Calculated properties

r²SCAN predicts that Sn3Si3Ge2 in Cm has a cell volume of 416.6 Å³ and a number of atoms in the cell of 16. SevenNet-0 (machine-learned potential) predicts that NaAlSnPbO6 in R3 has a cell volume V (hexagonal axes, Z = 3) of 368.1 Å³. r²SCAN predicts that NaCa2Cd in Fm-3m has a unit-cell volume of 506.1 Å³ and a number of formula units Z of 4. MACE-MPA-0 (machine-learned potential) predicts that NaP₃O₄Br₂ in Amm2 has a cell volume of 301.9 Å³, a number of atoms in the cell of 20 and a volume per atom of 15.10 Å³. GGA-PBEsol predicts that CaCdNH in P63mc has a unit cell volume of 117.2 Å³ and a number of formula units Z of 2. r²SCAN predicts that ZrMoSi in Pnma has a cell volume V of 202.3 Å³ and a number of atoms in the cell of 12. GGA-PBEsol gives Sc₅Ir₄Pd in P4/mmm a unit cell volume (Z = 1) of 164.6 Å³. GGA-PBEsol predicts that BaMgZnGa₂ in F222 has a unit cell volume of 1378 Å³ and a number of formula units Z of 12.